First-principles data

1. diamond (carbon), substitutional O impurity complexed with a substitutional O impurity: HSE06 complex binding energy for O_{C}¹⁺ + O_{C}¹⁺ -> (O_{C}-O_{C})²⁺ (energy released on pairing) 4.49 eV, complex binding energy for O_{C}⁰ + O_{C}¹⁺ -> (O_{C}-O_{C})¹⁺ (energy released on pairing) 4.99 eV, complex binding energy for O_{C}⁰ + O_{C}⁰ -> (O_{C}-O_{C})⁰ (energy released on pairing) 4.90 eV, complex binding energy for O_{C}¹⁻ + O_{C}⁰ -> (O_{C}-O_{C})¹⁻ (energy released on pairing) 4.84 eV, complex binding energy for O_{C}¹⁻ + O_{C}¹⁻ -> (O_{C}-O_{C})²⁻ (energy released on pairing) 4.04 eV
2. TaV4Al3 (Pmmm): r2SCAN + SOC Ta orbital magnetic moment (spin quantization axis along b) -0.024 μB